Mg30MnTiO32 (space group P4/mmm) by r2SCAN+U → distance to the next valence band of its spin 0.00 eV, distance to the valence top of the other spin 2.11 eV
Tl2PuSbSe4 (space group P2/m) by r2SCAN+rVV10 → distance to the next valence band of its spin 0.00 eV
Cs2GdYTe4 (space group P-3m1) by r2SCAN+rVV10 → distance to the next valence band of its spin 0.00 eV
K3Ru2O6 (space group R3, no. 146) by DFT-r2SCAN → distance to the next valence band of its spin 0.00 eV